Within r2SCAN+U and HSE06, Mg2MnO4 (space group Cmmm) is found to have a strongest infrared line of 412 cm-1, a strongest infrared line's intensity of 2320 km/mol, a total infrared intensity of 4771 km/mol and a highest polar longitudinal frequency of 737 cm-1. Experiment gives ZnSe (P63mc) a zone-centre LO phonon of 31.8 meV, or 256 cm⁻¹ (wurtzite, 4 K). wurtzite ZnSe (space group P63mc) was studied in r²SCAN, where its strongest infrared line equals 206 cm-1, its strongest infrared line's intensity equals 216 km/mol, its total infrared intensity equals 336 km/mol and its highest polar longitudinal frequency equals 249 cm-1. Within r²SCAN, BaSrCaWO6 (space group Cm) is found to have a strongest infrared line of 567 cm-1, a strongest infrared line's intensity of 1319 km/mol, a total infrared intensity of 10268 km/mol and a highest polar longitudinal frequency of 825 cm-1. Sr3Cr2TiO9 (space group C2) was studied in r2SCAN+U and PBEsol+U, where its strongest infrared line equals 217 cm-1, its strongest infrared line's intensity equals 5812 km/mol, its total infrared intensity equals 31319 km/mol and its highest polar longitudinal frequency equals 815 cm-1. AgCd2GaSe4 (space group I-42m) was studied in r2SCAN+rVV10 and r2SCAN, where its strongest infrared line equals 185 cm-1, its strongest infrared line's intensity equals 394 km/mol, its total infrared intensity equals 1288 km/mol and its highest polar longitudinal frequency equals 258 cm-1. KNpO2(NO3)3 (space group C2/c) was studied in r2SCAN and HSE06, where its strongest infrared line equals 1537 cm-1, its strongest infrared line's intensity equals 1552 km/mol, its total infrared intensity equals 6630 km/mol and its highest polar longitudinal frequency equals 1588 cm-1. CoAl2Cr3S8 (space group R3m) was studied in r2SCAN and HSE06, where its strongest infrared line equals 413 cm-1, its strongest infrared line's intensity equals 1466 km/mol, its total infrared intensity equals 5673 km/mol and its highest polar longitudinal frequency equals 456 cm-1. Within r²SCAN, Rh2S3 (rhodium(III) sulfide) (space group R-3c) is found to have a strongest infrared line of 389 cm-1, a strongest infrared line's intensity of 200 km/mol, a total infrared intensity of 477 km/mol and a highest polar longitudinal frequency of 393 cm-1.